Computed values

DFT (r2SCAN) predicts that SrGeF (No. 166) has a heat of formation of -2.4 eV per atom. hybrid DFT (HSE06) gives V2NbFe (No. 225) a compression modulus of 216 GPa. DD-RSH-CAM gives Pm incorporated on the Na sublattice in RbNaZn2P2 (No. 164) (remark: further charges may be stable; 4f levels left out) a (2+/+) defect level above the top of the valence band of 1.10 eV and a (2+/+) defect level below the bottom of the conduction band of 0.72 eV. DFT (r2SCAN) gives CuMg2InS4 (No. 121) a ⟨q_Bader⟩(Cu) of 0.53 e, a ⟨q_Bader⟩(Mg) of 1.67 e, a ⟨q_Bader⟩(In) of 1.33 e and a ⟨q_Bader⟩(S) of -1.30 e. r²SCAN+SOC predicts that Nb4Ta3Mo2 (No. 164) (at 8 gigapascals) has a calculated band-gap energy of 0.0 eV. DFT (r2SCAN) predicts that CaNi2Sn3 (No. 12) has a plasma energy of 3.49 eV, an rms band velocity at the Fermi level of 4.92 ×10⁵ m/s, a ρλ of 21.0 ×10⁻¹⁶ Ω m², an ω_p,min of 2.44 eV, a largest intraband plasma frequency of 4.47 eV and a resistivity–mean free path product along the best axis of 13.5 ×10⁻¹⁶ Ω m². MACE-MPA-0 (machine-learned potential) gives Rh4Ni2Pd3 (No. 71) a cell volume per atom of 14 Å3/atom. DFT (r2SCAN) predicts that Sr2Au3GaSn4 (No. 115) has a σ_abs/V for a small spherical nanoparticle in water at λ = 400–700 nm of 16 μm²/μm³ and a σ_abs/V for a small spherical nanoparticle in water at λ = 700–1350 nm of 6.1 μm²/μm³. r²SCAN+rVV10 predicts that Al2SnSe4 (No. 66) has a hydrostatic pressure coefficient of the energy gap of -31.6 meV/GPa, a calculated volumetric deformation potential of the energy gap of 1.25 eV, a calculated dE_g^dir/d ln V of 1.25 eV and a hydrostatic bulk modulus of 39.5 GPa. r²SCAN+U gives monoclinic lithium hexafluorotitanate(III) a μ_0M_s of 0.11 T. DFT (r2SCAN) gives ThCr4C4 (No. 87) a cell volume per atom of 12 Å3/atom. r²SCAN with HSE06's shift gives a-Zn20.8Ga9.7Sn8.9In3O57.6 (remark: a learned potential made the glass) a refractive index n at λ = 633 nm of 2.038. DFT-PBEsol gives a (110)-oriented surface of B2 rhodium aluminide a surface energy γ of 2.0 J/m^2. mBEEF gives HfV2N (No. 65) an average DOS within approximately ±0.2 eV of the Fermi level of 0.932 states/eV per atom and an average electron speed at the Fermi level of 2.115 10⁵ m/s. DFT (r2SCAN) gives BiGaTeO6 (P312) a maximum e_33 over all directions of 0.43 C m⁻², a max. longitudinal piezo coefficient d of 3.8 pC/N, a largest shear piezoelectric strain coefficient of 8.2 pC/N, a hydrostatic d coefficient magnitude of 0.0 pC/N, a maximum longitudinal piezoelectric voltage coefficient g_33* of 19.4 mV m/N and a highest electromechanical coupling constant K² (thickness mode) of 0.4 %. DFT (r2SCAN) gives CsGdW2O8 (P-3m1) an effective density of states in the valence band at room temperature of 1.4e+21 cm⁻³, an energy separation to the next valence band of the same spin of 0.00 eV and an energy separation between the spin-up and spin-down valence-band maxima of 0.00 eV.